Computed values

orthorhombic LiB3O5(100) on hexagonal AlN(11-20) by r²SCAN+rVV10 -> work of separation 1.74 J m⁻², smallest cross-interface atomic separation 1.47 Å, interfacial dipole 0.21 eV